AgCuZn2 (R-3m, no. 166), (11-20)-oriented surface, film 4.1 angstroms in thickness / GGA-PBEsol / mean nearest-neighbour (NN) spacing 2.550 angstrom / film thickness t from the outermost nuclear positions 2.840 angstrom / minimum distance between any two atoms 2.336 angstrom
CdLi2Sb (Fm-3m, no. 225), (110)-oriented surface, film 7.1 angstroms in thickness / r²SCAN / mean nearest-neighbour (NN) spacing 2.887 angstrom / film thickness t from the outermost nuclear positions 4.915 angstrom / minimum distance between any two atoms 2.860 angstrom
CoGaGeSc2 (C2/m, no. 12), at the lattice parameters of Sc2CoSiGe / r²SCAN / mean nearest-neighbour (NN) spacing 2.477 angstrom / Ga-site bond length averaged over the 9 nearest neighbours 2.628 angstrom
GdSi (gadolinium monosilicide) (Pnma, no. 62), (010)-oriented surface, film 3.8 angstroms in thickness / GGA-PBEsol / mean nearest-neighbour (NN) spacing 2.625 angstrom / film thickness t from the outermost nuclear positions 1.928 angstrom / minimum distance between any two atoms 2.381 angstrom
HfCrRuAl (F-43m), spins tetrahedral / GGA-PBEsol / mean nearest-neighbour (NN) spacing 2.696 angstrom
AlHf2MgNi4 (P-3m1, no. 164), (10-10)-oriented surface, film 3.6 angstroms in thickness / r²SCAN / mean nearest-neighbour (NN) spacing 2.398 angstrom / film thickness t from the outermost nuclear positions 2.142 angstrom / minimum distance between any two atoms 2.379 angstrom
BGaNP (P3m1, no. 156), -4.5% (10-10) biaxial strain, out-of-plane dimension fixed / r²SCAN / mean nearest-neighbour (NN) spacing 1.730 angstrom / minimum first-shell distance around P 1.920 angstrom / d_max from P to its first coordination shell 1.947 angstrom
Ca2Au3Ga (R-3m), on the lattice of Ca2Pd3Ga / r²SCAN / mean nearest-neighbour (NN) spacing 2.754 angstrom / Au-site bond length averaged over the 12 nearest neighbours 2.948 angstrom
CuNi2Ru2 (I4/mmm, no. 139), (110)-oriented surface, film 3.7 angstroms in thickness / r²SCAN / mean nearest-neighbour (NN) spacing 2.405 angstrom / film thickness t from the outermost nuclear positions 1.889 angstrom / minimum distance between any two atoms 2.404 angstrom
TiBr2 (C2/m), sheet, 1 layer / r2SCAN+D3(BJ) / mean nearest-neighbour (NN) spacing 2.591 angstrom / out-of-plane distance between the outermost atoms 3.784 angstrom / lattice parameter along the a axis 3.411 angstrom / unit-cell parameter b 6.165 angstrom
YSi2, (110) film, about 8 Å thick, with Sc for the outermost Y / GGA-PBEsol / mean nearest-neighbour (NN) spacing 2.529 angstrom / out-of-plane distance between the outermost atoms 6.833 angstrom / separation between a replacement atom and the closest atom in the rest of the thin film 2.710 angstrom
Zn2SnS4 (I-4), on the lattice of Zn2SnSe4 / r²SCAN / mean nearest-neighbour (NN) spacing 2.406 angstrom / S-site bond length averaged over the 3 nearest neighbours 2.423 angstrom